According to HSE06 + SOC, conduction electrons in Ga2 Ge2 O7 [C2/m] has a S at carrier concentration 1e+18 cm⁻³ and T = 600 K of -426 μV K⁻¹, a S at carrier concentration 1e+19 cm⁻³ and T = 600 K of -233 μV K⁻¹ and a S at carrier concentration 1e+20 cm⁻³ and T = 600 K of -81 μV K⁻¹.
According to HSE06 + SOC, p-type conduction in Ba1 P3 Pt2 [P21/c] has a S at carrier concentration 1e+18 cm⁻³ and T = 600 K of 298 μV K⁻¹, a S at carrier concentration 1e+19 cm⁻³ and T = 600 K of 374 μV K⁻¹, a S at carrier concentration 1e+20 cm⁻³ and T = 600 K of 218 μV K⁻¹ and a S at carrier concentration 1e+21 cm⁻³ and T = 600 K of 91 μV K⁻¹.
According to HSE06 + SOC, conduction electrons in Ga1 Ir1 Li2 [F-43m] has a S at carrier concentration 1e+18 cm⁻³ and T = 600 K of -7 μV K⁻¹, a S at carrier concentration 1e+19 cm⁻³ and T = 600 K of -7 μV K⁻¹, a S at carrier concentration 1e+20 cm⁻³ and T = 600 K of -7 μV K⁻¹ and a S at carrier concentration 1e+21 cm⁻³ and T = 600 K of -6 μV K⁻¹.
According to HSE06 + SOC, conduction electrons in Hg2 Mg1 Se3 [Imm2] has a S at carrier concentration 1e+18 cm⁻³ and T = 600 K of -285 μV K⁻¹ and a S at carrier concentration 1e+19 cm⁻³ and T = 600 K of -120 μV K⁻¹.
According to r2SCAN + SOC, electrons in KAgF4 [I4/mcm] (remark: The electrons are so heavy that they may hop rather than move in bands, which the calculation assumes) has a S at carrier concentration 1e+18 cm⁻³ and T = 600 K of -814 μV K⁻¹, a S at carrier concentration 1e+19 cm⁻³ and T = 600 K of -615 μV K⁻¹, a S at carrier concentration 1e+20 cm⁻³ and T = 600 K of -417 μV K⁻¹ and a S at carrier concentration 1e+21 cm⁻³ and T = 600 K of -218 μV K⁻¹.
According to r2SCAN + SOC, holes in Ba2SrB6O12 [R-3c] has a S at carrier concentration 1e+18 cm⁻³ and T = 600 K of 755 μV K⁻¹, a S at carrier concentration 1e+19 cm⁻³ and T = 600 K of 557 μV K⁻¹, a S at carrier concentration 1e+20 cm⁻³ and T = 600 K of 358 μV K⁻¹ and a S at carrier concentration 1e+21 cm⁻³ and T = 600 K of 154 μV K⁻¹.
According to r2SCAN + SOC, conduction electrons in Ag1 Al1 S2 [P3m1] has a S at carrier concentration 1e+18 cm⁻³ and T = 600 K of -610 μV K⁻¹, a S at carrier concentration 1e+19 cm⁻³ and T = 600 K of -416 μV K⁻¹, a S at carrier concentration 1e+20 cm⁻³ and T = 600 K of -240 μV K⁻¹ and a S at carrier concentration 1e+21 cm⁻³ and T = 600 K of -87 μV K⁻¹.
According to HSE06 + SOC, p-type conduction in Cu2 O4 Sc1 Y1 [P-3m1] has a S at carrier concentration 1e+18 cm⁻³ and T = 600 K of 841 μV K⁻¹, a S at carrier concentration 1e+19 cm⁻³ and T = 600 K of 642 μV K⁻¹, a S at carrier concentration 1e+20 cm⁻³ and T = 600 K of 444 μV K⁻¹ and a S at carrier concentration 1e+21 cm⁻³ and T = 600 K of 246 μV K⁻¹.
At the HSE06 + SOC level, p-type conduction in Ag2 O7 S2 [P-1] (remark: The holes are so heavy that they may hop rather than move in bands, which the calculation assumes) shows a S at carrier concentration 1e+18 cm⁻³ and T = 600 K of 797 μV K⁻¹, a S at carrier concentration 1e+19 cm⁻³ and T = 600 K of 599 μV K⁻¹, a S at carrier concentration 1e+20 cm⁻³ and T = 600 K of 401 μV K⁻¹ and a S at carrier concentration 1e+21 cm⁻³ and T = 600 K of 205 μV K⁻¹.
According to r2SCAN + SOC, electrons in Sb2SeS2 [C2/m] (remark: The undoped crystal's own electrons and holes change the coefficient by 10 μV/K or more up to 10¹⁸ per cm³ at 900 K, and the second set's often at heavier doping and lower temperature too. Those values hang on the gap, and on giving electrons and holes the same relaxation time. r2SCAN usually makes a gap too narrow. HSE06 gives these bands a gap of 1.36 eV) has a S at carrier concentration 1e+18 cm⁻³ and T = 600 K of -582 μV K⁻¹, a S at carrier concentration 1e+19 cm⁻³ and T = 600 K of -384 μV K⁻¹, a S at carrier concentration 1e+20 cm⁻³ and T = 600 K of -196 μV K⁻¹ and a S at carrier concentration 1e+21 cm⁻³ and T = 600 K of -41 μV K⁻¹.
At the HSE06 + SOC level, p-type conduction in Ca2 O6 Rh1 Ta1 [P21/c] shows a S at carrier concentration 1e+18 cm⁻³ and T = 600 K of 804 μV K⁻¹, a S at carrier concentration 1e+19 cm⁻³ and T = 600 K of 606 μV K⁻¹, a S at carrier concentration 1e+20 cm⁻³ and T = 600 K of 408 μV K⁻¹ and a S at carrier concentration 1e+21 cm⁻³ and T = 600 K of 215 μV K⁻¹.
At the r2SCAN + SOC level, p-type conduction in Hf1 O4 Zr1 [Cmmm] shows a S at carrier concentration 1e+18 cm⁻³ and T = 600 K of 671 μV K⁻¹, a S at carrier concentration 1e+19 cm⁻³ and T = 600 K of 473 μV K⁻¹, a S at carrier concentration 1e+20 cm⁻³ and T = 600 K of 278 μV K⁻¹ and a S at carrier concentration 1e+21 cm⁻³ and T = 600 K of 111 μV K⁻¹.